Formula  Space group  Case  Functional  Remark  Result
TiIrPtAu  Pmmm  -  DFT-r2SCAN  -  V/N 15.3 A^3/atom
K2HgCl4  C2/m  (010) face, t_film = 10.4 Å  DFT (LDA)  doubtful: it includes the strain energy of another functional's geometry  surface formation energy 0.18 J/m^2
largely disordered Al3Os in contact with a-HfO2, with 2 O/nm² at the interface  -  -  r²SCAN with HSE06 band edges  a learned potential made the glass; doubtful  ΦBp 4.223 eV
BiSnIrO6  P-31c  -  DFT-r2SCAN  -  density of electronic states at εF 0.34 per eV per atom
As2O2Cl6  P21/c  -  r²SCAN+rVV10  -  As RMS displacement per axis at 298 K 0.141 Å; O RMS displacement per axis at 298 K 0.158 Å; Cl RMS displacement per axis at 298 K 0.195 Å
Mg3Sn5  P4/mmm  -  DFT-r2SCAN  -  avg. Bader vol. (Mg) 7.9 Å^3; avg. Bader vol. (Sn) 34.4 Å^3
Ca2ZrIr3  P63/mmc  -  DFT-r2SCAN  -  product of resistivity and electron mean free path along the least favourable axis 14.5 ×10⁻¹⁶ Ω m²
LaAlSn  P-6m2  -  DFT-r2SCAN  -  La 5d projected DOS at the Fermi level (states/eV per La atom) 0.24; La 4f projected DOS at the Fermi level (states/eV per La atom) 0.043; Al 3p projected DOS at the Fermi level (states/eV per Al atom) 0.083; Sn 5s projected DOS at the Fermi level (states/eV per Sn atom) 0.031; Sn 5p projected DOS at the Fermi level (states/eV per Sn atom) 0.055
Pd14AlSn  P4/mmm  -  DFT-r2SCAN  -  interband imaginary permittivity ε″ at 3 eV 10; interband imaginary permittivity ε″ at 5 eV 5.2
YMgZn  P-62m  -  DFT-r2SCAN  -  bulk elastic modulus 59 GPa
GaAl3BSb5  R3m  -  DFT-PBEsol  without LO-TO splitting  highest optical phonon frequency at Γ 549 cm-1
SrAuO2  P4/mmm  -  DFT-r2SCAN  -  mean density of states in a window of roughly ±0.2 eV centred on EF 0.114 states/eV per atom; G_VRH 47.82 GPa; VRH-averaged elastic modulus E 125.5 GPa; elastic constant C11 285.6 GPa; elastic constant C12 148.0 GPa; elastic constant C13 31.46 GPa
Lu5Ge3O  P63/mcm  -  DFT-r2SCAN  -  Lu 5d projected DOS at the Fermi level (states/eV per Lu atom) 0.45; Lu 4f projected DOS at the Fermi level (states/eV per Lu atom) 0.002; Ge 4s projected DOS at the Fermi level (states/eV per Ge atom) 0.003; Ge 4p projected DOS at the Fermi level (states/eV per Ge atom) 0.044; O 2p projected DOS at the Fermi level (states/eV per O atom) 0.034
Pd2As  Cmc21  electron carriers  r²SCAN + SOC  The undoped crystal's own electrons and holes change the coefficient by 10 μV/K or more up to 10²¹ per cm³ at 300 K, up to 10²¹ at 600 K and up to 10²¹ at 900 K, and the second set's often at heavier doping and lower temperature too. Those values hang on the overlap, and on giving electrons and holes the same relaxation time. r2SCAN can close a real gap. HSE06 gives these bands no gap  Seebeck coefficient at 600 K and a carrier concentration of 1e+18 cm⁻³ -4 uV/K; Seebeck coefficient at 600 K and a carrier concentration of 1e+19 cm⁻³ -4 uV/K; Seebeck coefficient at 600 K and a carrier concentration of 1e+20 cm⁻³ -4 uV/K; Seebeck coefficient at 600 K and a carrier concentration of 1e+21 cm⁻³ -6 uV/K
Ti5Pt6Zn  Immm  -  DFT-r2SCAN  -  density of electronic states at εF 0.64 per eV per atom
SrCuSi4O10  P4/ncc  -  DFT-r2SCAN  -  Js 0.055 T